Sr2ZnMoO6 (space group P2_1/c, monoclinic)
functional: r2SCAN
mean net atomic charge of Sr from Bader analysis: 1.64 e
mean net atomic charge of Zn from Bader analysis: 1.40 e
mean net atomic charge of Mo from Bader analysis: 2.85 e
mean net atomic charge of O from Bader analysis: -1.26 e